We ran r²SCAN on Sc₆Ni₂Ga (Immm) and found that its DOS at the Fermi level is 0.81 per eV per atom. When the S self-interstitial in chalcopyrite CuInS₂ (I4̄2d) is calculated with r2SCAN with HSE06 band edges, the (2+/+) charge transition level above the VBM is 0.10 eV, the (2+/+) charge transition level below the CBM is 1.09 eV, the (+/0) charge transition level above the VBM is 0.33 eV and the (+/0) charge transition level below the CBM is 0.86 eV. We ran GGA-PBEsol on Cs₂AuAs (Cmcm) (-0.75% biaxial strain in the (001) plane) and found that its minimum optical phonon frequency ω_min at the Γ point (imaginary modes negative) is 32.22 1/cm. When ScWSi (Pnma) is calculated with r²SCAN, the interband ε2 at 3 eV is 16 and the interband ε2 at 5 eV is 9.6. We ran GGA-PBEsol on the MgZrPd₂(110) surface (P4/mmm) (6.8 Å film) and found that its surface energy per unit area is 1.34 J/m2. We ran r2SCAN+rVV10 on a-Hf₀.₇₅Ti₀.₂₅O₂ (remark: a learned potential made the glass; this method failed its lab check; its conductivities tend to be low) and found that its Allen–Feldman thermal conductivity κAF at T = 100 K is 0.406 W m⁻¹ K⁻¹, its Allen–Feldman thermal conductivity κAF at T = 150 K is 0.575 W m⁻¹ K⁻¹, its Allen–Feldman thermal conductivity κAF at T = 200 K is 0.706 W m⁻¹ K⁻¹, its Allen–Feldman thermal conductivity κAF at T = 250 K is 0.802 W m⁻¹ K⁻¹, its Allen–Feldman thermal conductivity κAF at T = 400 K is 0.961 W m⁻¹ K⁻¹ and its Allen–Feldman thermal conductivity κAF at T = 500 K is 1.01 W m⁻¹ K⁻¹. When La₆Ru₂Zn (C2/m) is calculated with r²SCAN, the ratio of absorption cross-section to particle volume for a small sphere suspended in water at wavelengths of 400 to 700 nm is 14 μm²/μm³ and the ratio of absorption cross-section to particle volume for a small sphere suspended in water at wavelengths of 700 to 1350 nm is 4.5 μm²/μm³. We ran r²SCAN on LaCrO4F (C2/m) and found that its lanthanum 5d occupation number per atom is 1.0, its occupied La 5d band centre relative to the VBM is -2.76 eV, its lanthanum 4f occupation number per atom is 0.2, its occupied La 4f band centre relative to the VBM is -1.82 eV, its chromium 3d occupation number per atom is 3.8 and its occupied Cr 3d band centre relative to the VBM is -3.58 eV. We ran HSE on the beta-Ca₃Al₂N₄(101) surface (top layer Al, then N, from the bulk band edges) and found that its CBM depth below vacuum is -0.20 eV. We ran r2SCAN+SOC on p-type carriers in LaGaOS₂ (Pbcm) and found that its highest power factor normalised by the relaxation time at room temperature is 11 ×10¹⁰ W/(m K² s), its highest power factor normalised by the relaxation time at 600 K is 21 ×10¹⁰ W/(m K² s) and its highest power factor normalised by the relaxation time at 900 K is 28 ×10¹⁰ W/(m K² s). When Pb₃ZnSe₄ (I4̄2m) (on the lattice of Hg3ZnSe4) is calculated with GGA-PBEsol, the minimum optical phonon frequency ω_min at the Γ point (imaginary modes negative) is -79.57 1/cm. We ran SevenNet-l3i5 (machine-learned potential) on YIrInGa₄ (P4/mmm) and found that its minimum optical phonon frequency ω_min at the Γ point (imaginary modes negative) is 52.32 1/cm. We ran r2SCAN+D3(BJ) on SiC (Cmmm) (at 6 GPa) and found that its minimum optical phonon frequency ω_min at the Γ point (imaginary modes negative) is 242.1 1/cm. When CsLiOs₂O₈ (C2/m) is calculated with r²SCAN, the formation energy is -1.36 eV/atom. When Ta₂CrFe (Fm3̄m) is calculated with r2SCAN+rVV10, the DOS near EF (about ±0.2 eV) is 0.303 states/eV per atom and the Fermi velocity averaged over the Fermi surface is 4.111 10⁵ m/s. We ran r²SCAN on Hg2SeS (P3221) and found that its modulus of elasticity in shear is 11 GPa and its Young's modulus is 26 GPa. We ran HSE on Pt₈B₃C (P4/mmm) (remark: without LO-TO splitting) and found that its highest Γ-point phonon frequency is 477 1/cm. We ran HSEsol on PbHgSSe (P3m1) and found that its conduction-band effective mass is 0.20 m_0. We ran r²SCAN on a configurationally random alloy of InₓRh₁₋ₓN (x = 0.938) (P6₃mc) and found that its mean abs. μ_spin in Rh spheres is 0.28 μ_B. When K2PbO2 (P-1) is calculated with r2SCAN shifted to the HSE06 gap, the n∞ is 1.94, the optical dielectric constant is 3.76, the refractive index at 589 nm is 2.05, the optical birefringence (λ → ∞) is 0.074, the birefringence Δn at 589 nm is 0.096 and the threshold energy for direct absorption of 1 per micrometer is 3.12 eV. When CaMn₂AsN (Cmcm) is calculated with r2SCAN shifted to the HSE06 gap, the calculated blueshift of the absorption onset from the bandgap is 0.11 eV, the threshold energy for direct absorption of 10 per micrometer is 2.25 eV, the direct absorption coefficient at 589 nm is 8.2 per μm and the ideal solar cell efficiency η (thickness L = 0.5 μm, direct absorption) is 28.1 %. We ran r2SCAN+SOC on Na₄LiVCl₈ (Cmmm) and found that its spin part of the magnetisation is 0.07 T. We ran r2SCAN+U with the gap of G₀W₀@r2SCAN, with independent particles on VMoO5F (P-1) (gap: G0W0, wavelength: 248, period: 100, width: 30, height: 150) and found that its 248 nm refractive index (RI) of the film is 3.02 and its imaginary refractive index k of the film at 248 nm is 1.19. We ran r²SCAN on ThVO₄Br (C2/m) and found that its mean Bader atomic volume of thorium is 18.1 Å^3, its mean Bader atomic volume of vanadium is 7.6 Å^3, its mean Bader atomic volume of oxygen is 16.1 Å^3 and its mean Bader atomic volume of bromine is 34.8 Å^3. We ran r²SCAN on Ag₂PdSn (F4̄3m) and found that its unscreened Drude plasma frequency ħω_p is 7.44 eV, its lowest bulk plasmon energy is 2.15 eV, its optical transparency window width ΔE above the plasmon is 0.00 eV, its −ε1/ε2 at 633 nm is 2.8, its αs (opaque sample) is 28 % and its daylight transmittance of a 10 nm film is 63 %. We ran HSE on Ti3Ru (Immm) (+1% biaxial strain in the (001) plane) and found that its calculated bandgap is 0.00 eV. When Hf₃Fe₄P₄ (Immm) is calculated with r2SCAN+SOC, the spin part of the magnetisation is 0.60 T. We ran CHGNet 0.3.0 (machine-learned potential) on La2FeZnO6 (R-3) (at 5 GPa) and found that its minimum optical phonon frequency ω_min at the Γ point (imaginary modes negative) is 22.74 1/cm. When MoB₂O₆ (Ibam) is calculated with r²SCAN, the E_above_hull is 95 meV per atom, the crystal binding energy relative to isolated atoms is 6.13 eV/atom and the ρ is 3.54 g/cm^3. We ran PET-OMAD-S (machine-learned potential) on LiZnPtSn (F4̄3m) and found that its volume per atom is 15.5 A^3/atom. When CaNiSi3 (I4mm) is calculated with optB86b-vdW, the volume per atom is 16.1 A^3/atom. We ran r2SCAN+rVV10 on RbTl₂BSe₃ (P2₁/m) and found that its main component Vzz of the EFG tensor at B is 2.11 ×10²¹ V/m², its asymmetry parameter η of the B EFG tensor is 0.10, its unsigned quadrupole coupling constant (QCC) of B is 2.07 MHz and its highest nuclear quadrupole resonance frequency of boron is 1.04 MHz.